Simulation summary

crystal	symmetry	theory	remark	result
PtPd2Sb	P4/mmm, no. 123	r²SCAN	-	average Bader charge of Pd -0.13 e; average Bader charge of Pt -0.51 e; average Bader charge of Sb 0.76 e
amorphous Si69Zr16Al15 oxide	-	r2SCAN with HSE06's shift	a learned potential made the glass	calculated Tauc band gap 6.03 eV; n(633 nm) 1.595
CoLa4LiO8	Cmmm, no. 65	r2SCAN+U	-	Weiss temperature -28 K
Pb3Rb2I8	C2/m, no. 12	r2SCAN+rVV10	-	nearest-neighbour bond length d(Pb–I) 3.15 angstrom; nearest-neighbour bond length d(Rb–I) 3.60 angstrom